Calculated properties

* RuPtCu2Al2 (Fmm2): HSEsol+SOC electronic density of states near the Fermi level (within about 0.2 eV) 0.327 states/eV per atom
* SnSi2C2 (R3m): rev-vdW-DF2 electronic density of states near the Fermi level (within about 0.2 eV) 0.146 states/eV per atom
* NbPt3 (Pmmn), +0.5% biaxial strain in the (001) plane: r2SCAN electronic density of states near the Fermi level (within about 0.2 eV) 0.559 states/eV per atom, strain energy E_s 1.039 meV atom⁻¹, average in-plane stress (σ_xx + σ_yy)/2 (tensile > 0) 2.191 GPa
* Ti4AlSiC2 (P-6m2): HSE06 electronic density of states near the Fermi level (within about 0.2 eV) 0.291 states/eV per atom
* Co2PtPd (Pmmm): LDA electronic density of states near the Fermi level (within about 0.2 eV) 1.196 states/eV per atom, avg. Fermi velocity v_F 3.084 10⁵ m/s, spin polarization near the Fermi level -67.56 %, maximum site-projected spin moment 1.786 Bohr magnetons, magnetocrystalline anisotropy K per atom (K > 0 for an easy axis) 0.411 meV atom⁻¹, magnetocrystalline anisotropy energy density (positive for an easy axis) 5.141 MJ/m³
* 1T-titanium ditelluride (P-3m1), -1% biaxial strain in the (11-20) plane: mBEEF electronic density of states near the Fermi level (within about 0.2 eV) 0.418 states/eV per atom, avg. Fermi velocity v_F 4.249 10⁵ m/s
* LaMg2Ag4 (I4/mmm), on the lattice of SrMg2Ag4: vdW-DF2 (remark: doubtful) electronic density of states near the Fermi level (within about 0.2 eV) 0.613 states/eV per atom
* VMg3Se4 (P-43m): vdW-DF-cx electronic density of states near the Fermi level (within about 0.2 eV) 0.740 states/eV per atom, spin polarization near the Fermi level 100 %, maximum site-projected spin moment 2.352 Bohr magnetons
* WRu2Zn (Fm-3m), (110)-oriented surface, 4.3 Å film: r²SCAN+SOC electronic density of states near the Fermi level (within about 0.2 eV) 0.825 states/eV per atom
* Zr2RhAu (P4/mmm): PBEsol+SOC electronic density of states near the Fermi level (within about 0.2 eV) 0.957 states/eV per atom, avg. Fermi velocity v_F 4.618 10⁵ m/s
* AgCuIn2 (Amm2): HSEsol (remark: doubtful: the k-mesh, or the interpolation on it, may be too coarse) electronic density of states near the Fermi level (within about 0.2 eV) 0.293 states/eV per atom, avg. Fermi velocity v_F 11.63 10⁵ m/s
* USiS (P4/nmm), (100)-oriented surface, 3.7 Å film: r²SCAN+SOC electronic density of states near the Fermi level (within about 0.2 eV) 0.753 states/eV per atom, maximum site-projected spin moment 2.368 Bohr magnetons, largest magnitude of the atomic orbital moment μ_L 1.430 Bohr magnetons
* BaMgAu2Ga (I-4m2), (100)-oriented surface, 8.9 Å film: r2SCAN (remark: doubtful) electronic density of states near the Fermi level (within about 0.2 eV) 0.463 states/eV per atom
* AlB2-type calcium disilicide: HISS electronic density of states near the Fermi level (within about 0.2 eV) 0.423 states/eV per atom, avg. Fermi velocity v_F 7.892 10⁵ m/s
* NaTiHfTe4 (Cm): LDA electronic density of states near the Fermi level (within about 0.2 eV) 0.691 states/eV per atom
* epsilon-tantalum nitride (P-62m): HISS electronic density of states near the Fermi level (within about 0.2 eV) 0.059 states/eV per atom